DFT results

crystal; symmetry; system; method; remark; result
diamond-cubic Ge; -; Al_Ge-Ga_Ge; HSE06; -; pair binding energy (energy cost of separating the pair) for (Al_Ge–Ga_Ge)⁻² formed from Al_Ge⁻¹ + Ga_Ge⁻¹ -0.63 eV
rutile O₂Sn; -; N_O-Zn_Sn; r2SCAN; "N_O(+4) may not be converged; the host may rearrange around N_O(+4)"; pair binding energy (energy cost of separating the pair) for (N_O–Zn_Sn)⁺³ formed from N_O⁺⁴ + Zn_Sn⁻¹ 5.88 eV
low quartz (O₂Si); -; As_Si-As_Si; r2SCAN; -; pair binding energy (energy cost of separating the pair) for (As_Si–As_Si)⁺² formed from As_Si⁺¹ + As_Si⁺¹ -1.09 eV
β-Ga₂O₃; C2/m; Be_Ga-Liᵢ; HSE06; -; "pair binding energy (energy cost of separating the pair) for (Be_Ga–Liᵢ)⁺¹ formed from Be_Ga⁰ + Liᵢ⁺¹ 0.48 eV; pair binding energy (energy cost of separating the pair) for (Be_Ga–Liᵢ)⁰ formed from Be_Ga⁻¹ + Liᵢ⁺¹ 1.16 eV"
sinoite (N₂OSi₂); -; O_N-Hᵢ; PBE0; -; pair binding energy (energy cost of separating the pair) for (O_N–Hᵢ)⁰ formed from O_N⁺¹ + Hᵢ⁻¹ 2.76 eV
rhombohedral perovskite AlLaO₃; -; Ca_La-N_O; HSE06; -; "pair binding energy (energy cost of separating the pair) for (Ca_La–N_O)⁺⁴ formed from Ca_La⁰ + N_O⁺⁴ 2.17 eV; pair binding energy (energy cost of separating the pair) for (Ca_La–N_O)⁺³ formed from Ca_La⁻¹ + N_O⁺⁴ 1.85 eV; pair binding energy (energy cost of separating the pair) for (Ca_La–N_O)⁺² formed from Ca_La⁻¹ + N_O⁺³ 0.94 eV; pair binding energy (energy cost of separating the pair) for (Ca_La–N_O)⁻¹ formed from Ca_La⁻¹ + N_O⁰ 0.03 eV; pair binding energy (energy cost of separating the pair) for (Ca_La–N_O)⁻² formed from Ca_La⁻¹ + N_O⁻¹ -0.21 eV"
alpha-Al₂O₃; -; C_O-Cuᵢ; r2SCAN; "the host may rearrange around C_O–Cu_i(-3); the host may rearrange around Cu_i(-1); a level of C_O–Cu_i may be missing"; pair binding energy (energy cost of separating the pair) for (C_O–Cuᵢ)⁻³ formed from C_O⁻² + Cuᵢ⁻¹ 0.94 eV
4H-CSi; -; Ga_Si-P_C; HSE06; -; pair binding energy (energy cost of separating the pair) for (Ga_Si–P_C)⁰ formed from Ga_Si⁻¹ + P_C⁺¹ 0.55 eV
monoclinic O₂Zr; P2₁/c; Cl_O-Va_O; HSE06; -; "pair binding energy (energy cost of separating the pair) for EF = Ev + Eg/2 0.49 eV; pair binding energy (energy cost of separating the pair) for n-type limit, EF = Ec 0.29 eV; pair binding energy (energy cost of separating the pair) for neutral defects 0.36 eV"
beta-N₄Si₃; -; Al_Si-O_N; HSE06; -; pair binding energy (energy cost of separating the pair) for (Al_Si–O_N)⁰ formed from Al_Si⁻¹ + O_N⁺¹ 1.34 eV
zinc-blende AsGa; F4̄3m; Ga_As-Ga_As; HSE06; -; "pair binding energy (energy cost of separating the pair) for (Ga_As–Ga_As)⁺² formed from Ga_As⁺¹ + Ga_As⁺¹ 0.61 eV; pair binding energy (energy cost of separating the pair) for (Ga_As–Ga_As)⁺¹ formed from Ga_As⁰ + Ga_As⁺¹ 0.74 eV; pair binding energy (energy cost of separating the pair) for (Ga_As–Ga_As)⁰ formed from Ga_As⁰ + Ga_As⁰ 0.73 eV; pair binding energy (energy cost of separating the pair) for (Ga_As–Ga_As)⁻¹ formed from Ga_As⁻¹ + Ga_As⁰ 0.82 eV; pair binding energy (energy cost of separating the pair) for (Ga_As–Ga_As)⁻² formed from Ga_As⁻¹ + Ga_As⁻¹ 0.70 eV"
cubic Y2O3; Ia-3; Si on Y's site next to interstitial H; HSE06; -; "pair binding energy (energy cost of separating the pair) for Fermi level at the host's own trapped hole's level -0.17 eV; pair binding energy (energy cost of separating the pair) for EF = Ev + Eg/2 0.39 eV; pair binding energy (energy cost of separating the pair) for neutral defects 3.41 eV"